First-principles data

Within r²SCAN, HfTaAs [Pnma] is found to have a unit cell volume (12 atoms) of 213.5 Å³ and a volume per atom of 17.79 Å³. Within WC, As2B3Sb [Imm2] is found to have a unit cell volume of 179.1 Å³ and a number of atoms in the cell of 12. S3SbSc [R3c] was studied in BLYP, where its unit cell volume (hexagonal axes, Z = 6) equals 765.0 Å³. AsHg3IO4 [Pc] was studied in HSE06+D3, where its unit cell volume (18 atoms) equals 311.2 Å³. Within GGA-PBEsol, AcHgIO6 [P312] is found to have a unit cell volume (Z = 1) of 139.8 Å³. Co2MnNi4Pd [Pmmm] was studied in GGA-PBEsol, where its unit cell volume equals 89.34 Å³, its number of atoms in the cell equals 8 and its volume per atom equals 11.17 Å³. Within GFN1-xTB (tight binding), MoS3SeTi [P3m1] (remark: doubtful: it relaxed to a cell whose proportions differ from the given one's by over 8%) is found to have a unit cell volume of 108.4 Å³, a number of formula units Z of 1 and a volume per atom of 18.07 Å³. Bi2O6S [Ccce] was studied in GGA-PBEsol, where its unit cell volume equals 475.4 Å³ and its number of atoms in the cell equals 36. CsInOS [Pmm2] was studied in MACE-MPA-0 (machine-learned potential), where its unit cell volume (4 atoms) equals 112.8 Å³. Fe2NbO8Ta [Imm2] was studied in PBE+U, where its unit cell volume (24 atoms) equals 276.5 Å³. Within GGA-PBEsol, MoSe2 [P42/mnm] is found to have a unit cell volume of 124.9 Å³ and a number of formula units Z of 2. Within r²SCAN+rVV10, IK [Pm-3m] is found to have a unit cell volume of 76.12 Å³ and a number of atoms in the cell of 2. CO2 [P42/mnm] was studied in r²SCAN, where its unit cell volume (Z = 2) equals 54.51 Å³. Within HSEsol, YZn2 [Imma] is found to have a unit cell volume of 234.8 Å³, a number of formula units Z of 4 and a volume per atom of 19.56 Å³. Within PET-OMat-S (machine-learned potential), Cs4Ca2Te3S [Cm] is found to have a unit cell volume of 966.7 Å³, a number of atoms in the cell of 20 and a volume per atom of 48.34 Å³. Within SevenNet-l3i5 (machine-learned potential), Cd5ZnSe3Te3 [Cm] is found to have a unit cell volume (Z = 2) of 767.1 Å³ and a volume per atom of 31.96 Å³. Within r²SCAN, La3Y2ScO6 [C2/m] is found to have a unit cell volume (Z = 2) of 490.2 Å³. Within GGA-PBEsol, Hf3TiC4 [Cmmm] is found to have a unit cell volume of 187.1 Å³ and a number of formula units Z of 2. Within r²SCAN+rVV10, GeNi2Si [P21/m] is found to have a unit cell volume of 99.97 Å³ and a number of formula units Z of 2. Within r²SCAN+U, FeLi4O12SbTe2 [P1] is found to have a unit cell volume (20 atoms) of 201.4 Å³ and a volume per atom of 10.07 Å³. Within GGA-PBE, NaO4V2 [C2/m] is found to have a unit cell volume of 165.6 Å³, a number of formula units Z of 2 and a volume per atom of 11.83 Å³. Within revPBE, awaruite (FeNi3) is found to have a unit cell volume (Z = 1) of 45.50 Å³. Within r²SCAN+rVV10, CuNiSr2 [P63/mmc] is found to have a unit cell volume (Z = 2) of 235.2 Å³. LaOsSi3 [I4mm] was studied in r²SCAN, where its unit cell volume (10 atoms) equals 183.6 Å³. Within rev-vdW-DF2, PtS2Se2Sn [P3m1] is found to have a unit cell volume (Z = 1) of 132.4 Å³. Co2InSb [P21] was studied in GGA-PBEsol, where its unit cell volume equals 120.6 Å³ and its number of atoms in the cell equals 8. wurtzite InN was studied in PW91, where its unit cell volume equals 65.27 Å³ and its number of formula units Z equals 2. Within rev-vdW-DF2, Nb3Te2 [I4/mmm] is found to have a unit cell volume of 224.3 Å³, a number of atoms in the cell of 10 and a volume per atom of 22.43 Å³. Within PET-OMAD-S (machine-learned potential), Cu2NbS6Ta [Pmc21] is found to have a unit cell volume of 379.6 Å³, a number of atoms in the cell of 20 and a volume per atom of 18.98 Å³. CGe6Sn [Pm] was studied in MACE-MPA-0 (machine-learned potential), where its unit cell volume equals 171.1 Å³, its number of atoms in the cell equals 8 and its volume per atom equals 21.39 Å³. F8PtRu [P-1] was studied in r²SCAN, where its unit cell volume equals 126.4 Å³ and its number of formula units Z equals 1. Within r²SCANh, B2 AgMg is found to have a unit cell volume of 36.06 Å³ and a number of formula units Z of 1.